Calculated properties

compound	symmetry	theory	volume of the conventional unit cell (Z = 4) [Å³]
zinc telluride (ZnTe)	No. 186	r²SCAN	228.4